{"compound": "In2Si2O7", "space_group": "C2/m", "method": "PET-MAD-S 1.6 (machine-learned potential)", "conventional cell volume (22 atoms) [Å³]": 263.7}
{"compound": "C8H12N2S4", "space_group": "P21/c", "method": "r²SCAN+rVV10", "conventional cell volume (52 atoms) [Å³]": 547.6}
{"compound": "N3 Sc2 Zr1", "space_group": "Immm", "method": "MACE-MPA-0 (machine-learned potential)", "conventional cell volume [Å³]": 140.1, "number of atoms in the cell": 12}
{"compound": "Hf2ZrTiN4", "space_group": "C2/m", "method": "PET-MAD-S 1.6 (machine-learned potential)", "conventional cell volume [Å³]": 180.8, "number of formula units Z": 2}
{"compound": "Ga4 Hf4 Mo3 V1", "space_group": "I-42m", "method": "r²SCAN", "conventional cell volume [Å³]": 411.9, "number of formula units Z": 2}
{"compound": "Ti6TaMoCu4", "space_group": "I4/mmm", "method": "HSEsol", "conventional cell volume (24 atoms) [Å³]": 355.0}
{"compound": "ZnLa3O", "space_group": "Pm-3m", "method": "SCAN", "conventional cell volume (Z = 1) [Å³]": 125.2}
{"compound": "Ag1 Ge1 P1", "space_group": "R3m", "method": "HSE06", "conventional cell volume (hexagonal axes) [Å³]": 201.7, "number of formula units Z": 3}
{"compound": "Zr2HfCN2", "space_group": "I4/mmm", "method": "r²SCAN", "conventional cell volume (12 atoms) [Å³]": 146.6}
{"compound": "Cd3 In1 N1 S3", "space_group": "Cm", "method": "r²SCAN+rVV10", "conventional cell volume [Å³]": 358.2, "number of formula units Z": 2}
{"compound": "Br1 Cl3 Fr3 K1", "space_group": "Amm2", "method": "PBEsol", "conventional cell volume [Å³]": 666.5, "number of formula units Z": 2, "volume per atom [Å³]": 41.65}
{"compound": "Cu1 Nb3 Ru4", "space_group": "I4/mmm", "method": "TM", "conventional cell volume [Å³]": 238.9, "number of formula units Z": 2}